Task: estimate the PBEsol+DMFT result for Ta₈HfVB₁₂ (C2/m).
Answer: electronic heat capacity coefficient γ 16.92 mJ/(mol K²)

Q: What does PBEsol+DMFT give for ScMn₂B₆ (Immm) (at the lattice parameters of YMn₂B₆)?
A: The electronic heat capacity coefficient γ is 25.335 mJ/(mol K²).

Task: estimate the PBEsol+DMFT result for a (100) slab of cobalt monogermanide (CoGe) (Pnma) (t_film = 5.4 Å).
Answer: electronic heat capacity coefficient γ 30.06 mJ/(mol K²)

Q: What does PBEsol+DMFT give for NbCu₅ (F4̄3m) (under 6 GPa pressure)?
A: The electronic heat capacity coefficient γ is 6.342 mJ/(mol K²).

When unstrained Co2B (I4/mcm) is measured, the Sommerfeld coefficient is 13.401 mJ/(mol K²).
Task: estimate the PBEsol+DMFT result for dicobalt boride (Co2B) (I4/mcm) (-1% uniaxial strain parallel to [110]).
Answer: electronic heat capacity coefficient γ 31.68 mJ/(mol K²)

Q: What does PBEsol+DMFT give for YRu₂Hg₃ (P6/mmm) (at the lattice parameters of YRu₂Zn₃)?
A: The electronic heat capacity coefficient γ is 23.658 mJ/(mol K²).

Task: estimate the PBEsol+DMFT result for a (10-10) film of VIrGa (about 12 Å thick (on the ordered crystal's own axes), with Al for the outermost Ga).
Answer: electronic heat capacity coefficient γ 9.015 mJ/(mol K²)

Q: What does PBEsol+DMFT give for TiZr2C2 (Immm) (+1% biaxial strain in the (001) plane)?
A: The electronic heat capacity coefficient γ is 6.895 mJ/(mol K²).

Q: What does PBEsol+DMFT give for Co₂AgAl₃ (P3m1) (at the lattice parameters of Co₂CuAl₃)?
A: The electronic heat capacity coefficient γ is 53.640 mJ/(mol K²).

Q: What does PBEsol+DMFT give for D019 Fe₃Sn (P6₃/mmc)?
A: The electronic heat capacity coefficient γ is 187.36 mJ/(mol K²).

Q: What does PBEsol+DMFT give for NiV₂S₄ (C2/m)?
A: The electronic heat capacity coefficient γ is 21.350 mJ/(mol K²).

Task: estimate the PBEsol+DMFT result for Zr₂NiAsP (P6₃/mmc).
Answer: electronic heat capacity coefficient γ 2.025 mJ/(mol K²)

Task: estimate the PBEsol+DMFT result for AuPd (Pmmn) (at the lattice parameters of AuCu).
Answer: electronic heat capacity coefficient γ 2.340 mJ/(mol K²)

Q: What does PBEsol+DMFT give for Ni4GeSi (P4/mmm)?
A: The electronic heat capacity coefficient γ is 6.630 mJ/(mol K²).

Task: estimate the PBEsol+DMFT result for MoCo₅Al₂ (R3̄m).
Answer: electronic heat capacity coefficient γ 112.16 mJ/(mol K²)

Q: What does PBEsol+DMFT give for ZnNiP (P4/nmm)?
A: The electronic heat capacity coefficient γ is 3.000 mJ/(mol K²).

Q: What does PBEsol+DMFT give for ordered VSe₀.₇₅S₁.₂₅ (Cm)?
A: The electronic heat capacity coefficient γ is 9.255 mJ/(mol K²).

Task: estimate the PBEsol+DMFT result for NiPTe (P3m1).
Answer: electronic heat capacity coefficient γ 2.985 mJ/(mol K²)

Task: estimate the PBEsol+DMFT result for IrCoSi (P4/nmm).
Answer: electronic heat capacity coefficient γ 10.425 mJ/(mol K²)

Q: What does PBEsol+DMFT give for a (110) slab of Ti₃Ru (Fm3̄m) (t_film = 4.4 Å)?
A: The electronic heat capacity coefficient γ is 35.608 mJ/(mol K²).

Task: estimate the PBEsol+DMFT result for BaScNi2Si2 (P4mm).
Answer: electronic heat capacity coefficient γ 10.830 mJ/(mol K²)

Q: What does PBEsol+DMFT give for Ti₂BTe (R3̄m) (at the lattice parameters of Hf₂BTe)?
A: The electronic heat capacity coefficient γ is 8.848 mJ/(mol K²).

Task: estimate the PBEsol+DMFT result for trichromium silicide (Cr3Si) (Pm3̄n).
Answer: electronic heat capacity coefficient γ 7.772 mJ/(mol K²)

Q: What does PBEsol+DMFT give for a (0001) slab of TaW₂Mo₂ (R3̄m) (t_film = 13.7 Å)?
A: The electronic heat capacity coefficient γ is 8.770 mJ/(mol K²).